Computed values

orthorhombic CoI2O8 in No. 40
functional: r2SCAN+U
unit cell volume (44 atoms): 600.2 Å³

orthorhombic GaLaSe2 in No. 31
functional: PET-OMat-S (machine-learned potential)
unit cell volume: 202.2 Å³
number of atoms in the cell: 8

monoclinic AgSTeY in No. 12
functional: MACE-MPA-0 (machine-learned potential)
unit cell volume (16 atoms): 419.0 Å³

orthorhombic N2TaW in No. 25
functional: PBEsol
cell volume: 41.45 Å³
number of formula units Z: 1

hexagonal AsYZn in No. 187
functional: PBEsol
cell volume: 57.96 Å³
number of formula units Z: 1

rhombohedral AsCl6Cu2Tl in No. 148
functional: r2SCAN+rVV10
unit cell volume (hexagonal axes): 770.1 Å³
number of atoms in the cell: 30

orthorhombic Ba2CdGa6Mg in No. 21
functional: r2SCAN
volume of the unit cell: 473.0 Å³
number of formula units Z: 2

MnNiO2 in Cmmm
functional: SevenNet-0 (machine-learned potential)
unit cell volume (Z = 4): 167.8 Å³
volume per atom: 10.49 Å³

orthorhombic Ba2In4PdPt in No. 38
functional: r2SCAN
cell volume V: 435.2 Å³
number of atoms in the cell: 16

tetragonal H2MgPd2 in No. 139
functional: r2SCAN
unit cell volume (Z = 2): 103.4 Å³
volume per atom: 10.34 Å³

rhombohedral BeCd4STe4 in No. 160
functional: PET-OMAD-S (machine-learned potential)
unit cell volume (hexagonal axes): 892.1 Å³
number of atoms in the cell: 30

In2AlPSb2 in I-4m2
functional: PBEsol
unit cell volume (Z = 2): 355.0 Å³
volume per atom: 29.58 Å³

hexagonal MoS4Zr in No. 187
functional: PBE+D3(BJ)
volume of the unit cell (6 atoms): 115.8 Å³

monoclinic B3CHf2Zr4 in No. 5
functional: r2SCAN
volume of the conventional unit cell (Z = 2): 331.2 Å³
volume per atom: 16.56 Å³

orthorhombic Al2Ti in No. 71
functional: PBEsol
unit cell volume (6 atoms): 95.64 Å³

tetragonal AgGeIn2Sr in No. 107
functional: PBEsol
unit cell volume (Z = 2): 241.6 Å³